According to PBEsol+DMFT, MoIr2Co [Ama2] (+1% uniaxial strain along [100]) has an electronic specific heat coefficient Cel/T of 11.784 mJ/(mol K²).
At the DFT (r2SCAN) level, NaCu2(SeO4)2(OH)2 [C2/m] shows a S_vib at 50 K of 31 J/(mol K), a S_vib at 100 K of 97 J/(mol K), a S_vib at 200 K of 224 J/(mol K), a S_vib at 298 K of 328 J/(mol K), a S_vib at 600 K of 559 J/(mol K) and a S_vib at 1000 K of 753 J/(mol K).